First-principles data

Cs$_2$CaCl$_4$ in No. 139
functional: DFT-r2SCAN
unit cell volume (14 atoms): 501.2 Å³

Sr4V3O10 in I4/mmm
functional: DFT-PBE
unit cell volume (34 atoms): 418.4 Å³
volume per atom: 12.31 Å³

Rb$_2$KTlI$_4$ in No. 10
functional: DFT-r2SCAN
unit cell volume (Z = 1): 379.1 Å³
volume per atom: 47.38 Å³

ordered Si$_{0.5}$Ge$_{0.5}$ in No. 8
functional: GFN1-xTB (tight binding)
volume of the unit cell: 594.3 Å³
number of atoms in the cell: 24

RuCuAl in No. 69
functional: DFT-PBEsol
cell volume V (24 atoms): 317.5 Å³
volume per atom: 13.23 Å³

ScRh3 in Pm-3m
functional: DFT-HSE06
unit cell volume: 58.56 Å³
number of atoms in the cell: 4
volume per atom: 14.64 Å³

Rb$_2$Be(SO$_4$)$_2$·2H$_2$O in No. 14
functional: DFT-r2SCAN
volume of the conventional unit cell: 996.4 Å³
number of formula units Z: 4

YAg$_2$Al$_3$ in No. 191
functional: MACE-MPA-0 (machine-learned potential)
cell volume V (Z = 1): 113.4 Å³

α-cesium hydrogen difluoride in No. 140
functional: DFT-r2SCAN
conventional cell volume (16 atoms): 292.3 Å³

YZr$_2$TaO$_8$ in No. 13
functional: DFT-r2SCAN
unit cell volume: 295.2 Å³
number of atoms in the cell: 24

ordered Sc$_{0.5}$Al$_{0.5}$N in No. 123
functional: PET-OMAD-S+D3(BJ) (machine-learned potential)
unit cell volume (4 atoms): 38.68 Å³

wurtzite HgS in P63mc
functional: DFT-PBE
cell volume V: 108.0 Å³
number of formula units Z: 2

HfZrNbN3 in P21/m
functional: MACE-MPA-0 (machine-learned potential)
conventional cell volume (12 atoms): 141.0 Å³

Zr$_2$Mo$_3$Cr in No. 166
functional: DFT-HSE06
cell volume (hexagonal axes, 18 atoms): 309.8 Å³
volume per atom: 17.21 Å³

cadmium tin arsenide in No. 43
functional: DFT-r2SCAN
unit cell volume: 909.9 Å³
number of formula units Z: 8
volume per atom: 28.43 Å³

HfZr2TiN4 in Pmm2
functional: DFT-PBEsol
volume of the unit cell: 88.86 Å³
number of atoms in the cell: 8

Ba$_2$CuO$_2$Cl in No. 166
functional: PET-MAD-S 1.6 (machine-learned potential)
unit cell volume (hexagonal axes): 452.5 Å³
number of formula units Z: 3
volume per atom: 25.14 Å³

rock-salt hafnium mononitride
functional: optB88-vdW
volume of the unit cell: 94.09 Å³
number of formula units Z: 4

MgNiO$_2$ in No. 47
functional: DFT-PBEsol
unit cell volume (4 atoms): 35.88 Å³

PtAl in No. 129
functional: DFT-PBEsol
cell volume V: 58.50 Å³
number of formula units Z: 2

CdZnSSe in No. 156
functional: Stillinger-Weber (force field)
volume of the conventional unit cell: 281.0 Å³
number of formula units Z: 3
volume per atom: 23.42 Å³

Hg$_4$CBr$_4$ in No. 139
functional: DFT-PBE
unit cell volume: 422.2 Å³
number of formula units Z: 2

Cu2B2STeSe2 in C2
functional: DFT (LDA)
volume of the unit cell (16 atoms): 266.0 Å³

silicon carbide in No. 65
functional: MACE-MPA-0+D3(BJ) (machine-learned potential)
remark: doubtful: it relaxed to a cell whose proportions differ from the given one's by over 8%
cell volume V (8 atoms): 104.3 Å³

AlInNb$_2$O$_8$ in No. 3
functional: DFT-HSE06
unit-cell volume: 131.9 Å³
number of atoms in the cell: 12

BaSiS3 in C2/m
functional: DFT-PBEsol
unit-cell volume (Z = 4): 484.8 Å³

RbY(TeO$_3$)$_2$ in No. 14
functional: DFT-r2SCAN
cell volume: 365.4 Å³
number of atoms in the cell: 20

Cs2NaInBr2Cl4 in I4/mmm
functional: r²SCAN+D3(BJ)
cell volume V: 612.6 Å³
number of atoms in the cell: 20

Ag$_3$Au$_5$S$_4$ in No. 1
functional: r²SCAN+rVV10
volume of the conventional unit cell: 236.4 Å³
number of formula units Z: 1

TaNbP2 in Pc
functional: DFT-PBE
volume of the conventional unit cell: 127.6 Å³
number of atoms in the cell: 8

strontium aluminum niobate in No. 123
functional: DFT-r2SCAN
cell volume (10 atoms): 120.4 Å³

TlGa$_4$AlP$_6$ in No. 156
functional: DFT (LDA)
volume of the unit cell: 251.8 Å³
number of atoms in the cell: 12
volume per atom: 20.98 Å³